DFT results

Formula, Method, Result
GaSb grown at 680 °C (anion share 0.8) with Be at a doping level of 10^18.87 cm⁻³, VASP (PBEsol with hybrid band edges), log10 hole carrier concentration (cm-3) 18.88; log10 of the compensating charge density in cm⁻³ 15.65; decimal logarithm of the solubility in atoms per cubic centimetre 20.02; chemical-potential supersaturation -0.487 eV
"500 °C-grown Si_(1−x)Ge_x:Ga (x = 35%, Ga concentration 10^20 cm⁻³)", VASP (PBEsol), log10 hole carrier concentration (cm-3) 20.00; chemical-potential supersaturation 0.0659 eV
GaP grown at 900 °C (anion share 0) with Be at a doping level of 10^18.3 cm⁻³, our DFT code (r²SCAN), log10 hole carrier concentration (cm-3) 18.20; acceptor level measured from the valence-band edge 0.0392 eV; decimal logarithm of the solubility in atoms per cubic centimetre 19.40; chemical-potential supersaturation -0.517 eV
"GaSb, doped with 10^16.5 cm⁻³ Zn and 10^15 cm⁻³ O, grown at 700 °C with anion share 0.05", VASP (PBEsol), log10 hole carrier concentration (cm-3) 19.73; log10 of the compensating charge density in cm⁻³ 15.83; decimal logarithm of the solubility in atoms per cubic centimetre 11.73; chemical-potential supersaturation 0.411 eV
"650 °C-grown Ge_(1−x)Si_x:Ga (x = 10%, Ga concentration 10^20.1 cm⁻³)", VASP (PBEsol), log10 hole carrier concentration (cm-3) 20.10; acceptor level measured from the valence-band edge 0.0107 eV; chemical-potential supersaturation -0.428 eV
MoS2 grown at 700 °C (anion share 0.7) with Nb at a doping level of 10^20.7 cm⁻³, VASP (PBEsol with hybrid band edges), log10 hole carrier concentration (cm-3) 20.70; acceptor level measured from the valence-band edge 0.177 eV; chemical-potential supersaturation 0.392 eV
"ZnSe, doped with 10^17.5 cm⁻³ Li, grown at 720 °C with anion share 1", our DFT code (r²SCAN), log10 hole carrier concentration (cm-3) 17.42; acceptor level measured from the valence-band edge 0.0820 eV; log10 of the compensating charge density in cm⁻³ 13.33; chemical-potential supersaturation -0.877 eV
WSe2 grown at 1100 °C (anion share 0.7) with Nb at a doping level of 10^20.7 cm⁻³, HSE06 defect energies in mass action, log10 hole carrier concentration (cm-3) 20.70; decimal logarithm of the solubility in atoms per cubic centimetre 21.03; chemical-potential supersaturation -0.228 eV